DFT results

At the r²SCAN shifted to the HSE06 gap level, RuCs2Te3O12 (R-3m) shows a refractive index at long wavelengths of 2.13, an electronic permittivity of 4.53, a refractive index at 589 nm of 2.33, a birefringence at long wavelengths of 0.219, a birefringence at 589 nm of 0.426 and an onset of direct absorption at 1 per μm of 2.17 eV.

At the r²SCAN+rVV10 shifted to the HSE06 gap level, SrCaIn2Br6 (R3) shows a refractive index at long wavelengths of 1.93, an electronic permittivity of 3.73, a refractive index at 589 nm of 2.00, a birefringence at long wavelengths of 0.029, a birefringence at 589 nm of 0.031 and a Abbe number of 18.

At the r²SCAN+U shifted to the HSE06 gap level, UMgRbCl6 (P-31c) shows a refractive index at long wavelengths of 1.65, an electronic permittivity of 2.72, a refractive index at 589 nm of 1.68, a birefringence at long wavelengths of 0.029, a birefringence at 589 nm of 0.035 and a Abbe number of 22.

According to r²SCAN+U shifted to the HSE06 gap, UCs2I6 (Fm-3m) has a refractive index at long wavelengths of 1.92, an electronic permittivity of 3.69, a refractive index at 589 nm of 2.00, an onset of direct absorption at 1 per μm of 2.62 eV, a calculated onset above band gap of 0.01 eV and an onset of direct absorption at 10 per μm of 4.26 eV.

According to r²SCAN shifted to the HSE06 gap, NaCaGeO4H (P2_1) has a refractive index at long wavelengths of 1.65, an electronic permittivity of 2.72, a refractive index at 589 nm of 1.67, a birefringence at long wavelengths of 0.051, a birefringence at 589 nm of 0.053 and a Abbe number of 52.

According to r²SCAN shifted to the HSE06 gap+SOC, Ag2TlKI4 (I222) has a refractive index at long wavelengths of 2.21, an electronic permittivity of 4.89, a refractive index at 589 nm of 2.36, a birefringence at long wavelengths of 0.164, a birefringence at 589 nm of 0.187 and an onset of direct absorption at 1 per μm of 3.09 eV.

At the r²SCAN shifted to the HSE06 gap level, IrPTe (Pmn21) shows a refractive index at long wavelengths of 3.86, an electronic permittivity of 14.9, a refractive index at 589 nm of 4.91, a birefringence at long wavelengths of 0.206, a birefringence at 589 nm of 0.868 and an onset of direct absorption at 1 per μm of 1.89 eV.

According to r²SCAN+rVV10 shifted to the HSE06 gap, AgS3Br (P-1) has a refractive index at long wavelengths of 2.21, an electronic permittivity of 4.89, a refractive index at 589 nm of 2.33, a birefringence at long wavelengths of 0.434, a birefringence at 589 nm of 0.527 and an onset of direct absorption at 1 per μm of 2.95 eV.

At the r²SCAN shifted to the HSE06 gap level, Ru3Ta2Si2 (R3m) shows a refractive index at long wavelengths of 4.45, an electronic permittivity of 19.8, a refractive index at 589 nm of 5.84, a birefringence at long wavelengths of 0.099, a birefringence at 589 nm of 0.252 and an onset of direct absorption at 1 per μm of 1.69 eV.

According to r²SCAN shifted to the HSE06 gap, Na3PuS4 (P2/c) has a refractive index at long wavelengths of 2.69, an electronic permittivity of 7.24, a refractive index at 589 nm of 2.66, a birefringence at long wavelengths of 0.412, a birefringence at 589 nm of 0.401 and an onset of direct absorption at 1 per μm of 0.98 eV.

According to r²SCAN shifted to the HSE06 gap, IrYSr3O6 (R-3c) has a refractive index at long wavelengths of 2.07, an electronic permittivity of 4.28, a refractive index at 589 nm of 2.13, a birefringence at long wavelengths of 0.134, a birefringence at 589 nm of 0.155 and a Abbe number of 26.

At the r²SCAN+rVV10 shifted to the HSE06 gap level, C10H10ClN3O2S (P-1) shows a refractive index at long wavelengths of 1.91, an electronic permittivity of 3.64, a refractive index at 589 nm of 2.07, a birefringence at long wavelengths of 0.652, a birefringence at 589 nm of 0.963 and an onset of direct absorption at 1 per μm of 2.71 eV.